Computed values

Crystal	Symmetry	Method	Result
cesium lead iodide dibromide	P4/mmm	DFT (PBEsol)	cell volume 217.9 Å³; number of formula units Z 1
Si4SeS3	P1	r²SCAN+rVV10	unit cell volume 181.6 Å³; number of formula units Z 1
WRhPtPd	P4mm	DFT (r2SCAN)	conventional cell volume 59.66 Å³; number of atoms in the cell 4
Ru8W	I4/mmm	PET-OMat-S (machine-learned potential)	unit cell volume (18 atoms) 253.5 Å³
CaZnGa3	I-4m2	r²SCAN+D4	volume of the conventional unit cell (10 atoms) 187.9 Å³
Au3In	P6_3/mmc	DFT (r2SCAN)	cell volume V 147.6 Å³; number of atoms in the cell 8; volume per atom 18.45 Å³
BiCa4NTe	Cmcm	r²SCAN+rVV10	unit cell volume (28 atoms) 733.0 Å³
neodymium scandate	Pnma	revPBE	cell volume 269.4 Å³; number of formula units Z 4; volume per atom 13.47 Å³
InN6Sc4Y	Cm	DFT (PBEsol)	volume of the conventional unit cell (24 atoms) 287.3 Å³; volume per atom 11.97 Å³
Br3CaNa	R-3	r²SCAN+rVV10	unit cell volume (hexagonal axes, Z = 6) 914.7 Å³
BiTe2Y3	C2/m	DFT (r2SCAN)	volume of the unit cell (Z = 2) 360.9 Å³
ClTe	C2/m	PET-MAD-S 1.6+D3(BJ) (machine-learned potential)	unit cell volume 467.9 Å³; number of atoms in the cell 16; volume per atom 29.24 Å³